First-principles data

Task: estimate the HSE result for BeCd2SeTe2 [Imm2].
Answer: unit-cell volume 341.5 Å³ and number of formula units Z 2

Q: What does SevenNet-l3i5 (machine-learned potential) give for Co2 Si1 Zn1 [P4/mmm, no. 123]?
A: The cell volume is 45.85 Å³ and the number of formula units Z is 1.

Task: estimate the r2SCANh result for Bi2 Ca1 Mg2 [P3̄m1, no. 164].
Answer: unit-cell volume (Z = 1) 150.0 Å³

Q: What does r²SCAN give for Ba1 La1 Sr2 Zn1 [Cmcm, no. 63]?
A: The unit cell volume is 878.5 Å³ and the number of formula units Z is 4.

Task: estimate the PET-OMat-S+D3(BJ) (machine-learned potential) result for Ge3Si3N8 [Imm2].
Answer: unit cell volume 255.1 Å³ and number of formula units Z 2

Q: What does optPBE-vdW give for Hg4 Se4 Te1 Zn1 [Imm2, no. 44]?
A: The unit cell volume (20 atoms) is 619.2 Å³.

Task: estimate the rMS-RPBEl result for germanium monoselenide [P6₃/mmc, no. 194].
Answer: conventional cell volume 91.08 Å³, number of atoms in the cell 4 and volume per atom 22.77 Å³

Task: estimate the r²SCAN result for Ir2 Mg1 O6 [P321, no. 150].
Answer: cell volume V (Z = 3) 275.1 Å³

Q: What does GGA-PBEsol give for Cu3 Ti4 W1 [P4/mmm, no. 123]?
A: The unit cell volume (Z = 1) is 116.1 Å³ and the volume per atom is 14.52 Å³.

Q: What does GGA-PBEsol give for simple cubic elemental antimony?
A: The cell volume V is 28.77 Å³, the number of atoms in the cell is 1 and the volume per atom is 28.77 Å³.

Q: What does r²SCAN give for Cu1 S2 Sm1 [P2₁/c, no. 14]?
A: The unit-cell volume is 309.4 Å³, the number of atoms in the cell is 16 and the volume per atom is 19.34 Å³.

Q: What does PET-MAD-S 1.6 (machine-learned potential) give for Ba2 Ca1 Sr1 [Pmmm, no. 47]?
A: The volume of the conventional unit cell (4 atoms) is 221.9 Å³.

Q: What does GGA-PBE give for Nb1 Ta1 [P2₁/m, no. 11]?
A: The volume of the conventional unit cell is 72.76 Å³ and the number of formula units Z is 2.

Task: estimate the r²SCAN result for K1 S2 Ti1 [P3̄m1, no. 164].
Answer: volume of the conventional unit cell 82.83 Å³, number of formula units Z 1 and volume per atom 20.71 Å³

Task: estimate the PET-OMAD-S (machine-learned potential) result for magnesium telluride [Cmc2₁, no. 36].
Answer: volume of the unit cell 266.7 Å³ and number of formula units Z 4

Task: estimate the r²SCAN result for Ge1 Hf6 [Cm, no. 8].
Answer: volume of the conventional unit cell 3242 Å³ and number of atoms in the cell 154